Simulation summary

Calculations on CrSr₂O₄Cl (#57) with r²SCAN+U yield a frequency of the highest phonon mode of 911 cm^-1, a maximum ω_LO(Γ) of 900 cm^-1, a phonon band center of 310 cm^-1, a θ_D (from mean phonon frequency) of 595 K, a max. phononic bandgap width of 268 cm^-1 and a zero-point vibrational energy of 57.6 meV atom⁻¹.

With r2SCAN, we obtain for Be₂ZnTe₃ (#9) a frequency of the highest phonon mode of 490 cm^-1, a maximum ω_LO(Γ) of 475 cm^-1, a phonon band center of 224 cm^-1, a θ_D (from mean phonon frequency) of 430 K, a max. phononic bandgap width of 196 cm^-1 and a zero-point vibrational energy of 41.7 meV atom⁻¹.

With r2SCAN, we obtain for sodium metathioborate (NaBS₂) (#167) a frequency of the highest phonon mode of 968 cm^-1, a phonon band center of 315 cm^-1, a θ_D (from mean phonon frequency) of 604 K, a max. phononic bandgap width of 320 cm^-1, a zero-point vibrational energy of 58.5 meV atom⁻¹ and a specific isochoric heat capacity c_v at T = 298 K of 0.811 kJ/(kg K).

Calculations on ZnCu₂SiSe₂S₂ (#5) with r2SCAN yield a frequency of the highest phonon mode of 501 cm^-1, a maximum ω_LO(Γ) of 501 cm^-1, a phonon band center of 205 cm^-1, a θ_D (from mean phonon frequency) of 393 K, a max. phononic bandgap width of 87 cm^-1 and a zero-point vibrational energy of 38.1 meV atom⁻¹.